Calculated properties

## In2MgGeN4 [Pmm2]
r²SCAN results
unit-cell volume (8 atoms): 106.5 Å³
volume per atom: 13.31 Å³

## SnGa2Co2 [P-3m1]
r2SCAN+rVV10 results
volume of the unit cell: 73.11 Å³
number of formula units Z: 1

## lanthanum ditelluride [Pmmn]
MACE-MPA-0 (machine-learned potential) results
unit cell volume (6 atoms): 192.5 Å³

## bcc nickel
RPBE results
volume of the unit cell (2 atoms): 22.56 Å³
volume per atom: 11.28 Å³

## HgNa2Se2 [I4/mmm]
r²SCAN results
cell volume V: 294.1 Å³
number of formula units Z: 2

## spinel tin nitride
PET-MAD-S 1.6 (machine-learned potential) results
volume of the conventional unit cell: 738.0 Å³
number of formula units Z: 8

## GeSiO4 [I-4]
HSE results
unit-cell volume (12 atoms): 189.0 Å³
volume per atom: 15.75 Å³

## ScSI [P3m1]
r2SCAN+D4 results
cell volume (Z = 1): 84.42 Å³

## CaCTeO5 [Pbca]
r²SCAN results
unit cell volume (64 atoms): 821.1 Å³

## Mg4Li2GeAs2 [P3m1]
r²SCAN results
cell volume V (9 atoms): 182.6 Å³
volume per atom: 20.29 Å³

## MnAl2O4 spinel [Fd-3m]
vdW-DF-cx results
volume of the unit cell: 553.8 Å³
number of atoms in the cell: 56

## cubic perovskite NbSrO3 [Pm-3m]
GGA-PBEsol results
cell volume (5 atoms): 64.89 Å³
volume per atom: 12.98 Å³

## CaLa2BSn [C2/m]
GGA-PBEsol results
unit-cell volume: 276.6 Å³
number of atoms in the cell: 10
volume per atom: 27.66 Å³

## BaFe2Se3 [Pnma]
HSE06+D3 results
cell volume V (24 atoms): 581.5 Å³

## NpBi3K3S8 [R-3m]
r2SCAN+rVV10 results
cell volume V (hexagonal axes, 45 atoms): 1277 Å³
volume per atom: 28.38 Å³

## AlLu3SrSiO9 [P2_1/c]
r²SCAN results
unit-cell volume (Z = 4): 803.4 Å³
volume per atom: 13.39 Å³

## Ti2ZrC [R-3m]
r²SCAN results
volume of the unit cell (hexagonal axes, 48 atoms): 752.2 Å³

## Al8Pt4IrAg [P2/m]
GGA-PBEsol results
cell volume V: 215.8 Å³
number of atoms in the cell: 14

## Mg2SSe [P3m1]
PET-MAD-S 1.6 (machine-learned potential) results
volume of the unit cell: 195.9 Å³
number of formula units Z: 2
volume per atom: 24.49 Å³

## Zn8SeTe7 [P3m1]
GGA-PBEsol results
conventional cell volume: 435.3 Å³
number of formula units Z: 1

## Na2ZnS2 [Ibam]
HSE results
volume of the unit cell (Z = 4): 425.8 Å³

## BiNa2Cs [Fm-3m]
HSE results
unit-cell volume: 547.8 Å³
number of atoms in the cell: 16
volume per atom: 34.24 Å³

## rock-salt HfB [Fm-3m]
SevenNet-l3i5 (machine-learned potential) results
unit cell volume: 113.2 Å³
number of formula units Z: 4

## Ti3Mo3Al2C4 [P-3m1]
r²SCAN results
cell volume: 147.4 Å³
number of atoms in the cell: 12

## Hf3ZrN [Cm]
r²SCAN results
unit cell volume (Z = 4): 376.4 Å³

## LaAg3 [Fm-3m]
PET-OMAD-S (machine-learned potential) results
unit cell volume: 355.8 Å³
number of atoms in the cell: 16

## antiperovskite ZnMn3N
r²SCAN results
unit cell volume: 61.55 Å³
number of formula units Z: 1
volume per atom: 12.31 Å³

## Si3NbO8 [Cmmm]
GGA-PBEsol results
unit cell volume (Z = 2): 210.4 Å³
volume per atom: 8.765 Å³

## CaGe2O5 [P-1]
r2SCAN+D3(BJ)-ATM results
unit cell volume (16 atoms): 180.3 Å³
volume per atom: 11.27 Å³

## W2Ta2CN3 [Fmm2]
PET-MAD-S 1.6 (machine-learned potential) results
unit cell volume (Z = 4): 338.4 Å³

## Pt4Pd4Mg [I4/mmm]
r²SCAN results
volume of the unit cell: 272.4 Å³
number of formula units Z: 2

## Ir3Os3Re [Pbcm]
r²SCAN results
cell volume: 395.9 Å³
number of atoms in the cell: 28